- orthorhombic Ca5Ga2Sb6 in Pbam, no. 55, n-type conduction: r2SCAN + spin-orbit coupling (remark: The undoped crystal's own electrons and holes change the coefficient by 10 μV/K or more up to 10¹⁹ per cm³ at 300 K, up to 10²⁰ at 600 K and up to 10²⁰ at 900 K, and the second set's often at heavier doping and lower temperature too. Those values hang on the gap, and on giving electrons and holes the same relaxation time. r2SCAN usually makes a gap too narrow. HSE06 gives these bands a gap of 0.30 eV) Seebeck coefficient at 600 K and a carrier concentration of 1e+18 cm⁻³ -28 μV/K, Seebeck coefficient at 600 K and a carrier concentration of 1e+19 cm⁻³ -63 μV/K, Seebeck coefficient at 600 K and a carrier concentration of 1e+20 cm⁻³ -133 μV/K, Seebeck coefficient at 600 K and a carrier concentration of 1e+21 cm⁻³ -16 μV/K
- cubic BaB6 (barium hexaboride) in Pm-3m, no. 221, Sr substituting for Ba (Sr_Ba), 1 in 8: HSE06 computed widest band gap in the vicinity of the Fermi level 0.381 eV, computed HOMO-LUMO gap 0.381 eV